DFT results

r²SCAN+rVV10 run on In₂GaCl₃ [No. 2] finished: cell volume V (12 atoms) = 322.7 Å³
r²SCAN+U run on Ni₆O₇ [No. 2] finished: cell volume V (Z = 2) = 248.0 Å³
r²SCAN+U run on Ba₅Mn₂Te₂F₁₀ [No. 166] finished: cell volume V (hexagonal axes) = 1304 Å³, number of formula units Z = 3, volume per atom = 22.87 Å³
DFT (r2SCAN) run on Rb₄I₃BrF₄ [No. 38] finished: cell volume V = 710.2 Å³, number of atoms in the cell = 24
PET-OMat-S (machine-learned potential) run on Nb2Ni [Fmmm] finished: cell volume V (12 atoms) = 188.8 Å³, volume per atom = 15.73 Å³
DFT (r2SCAN) run on InAlSe2 [C2/c] finished: cell volume V = 438.0 Å³, number of formula units Z = 4
DFT (r2SCAN) run on Ti₂W₇ [No. 164] finished: cell volume V = 142.8 Å³, number of formula units Z = 1, volume per atom = 15.87 Å³
BLYP run on Ga3SbN3As [P3m1] finished: cell volume V (Z = 1) = 130.2 Å³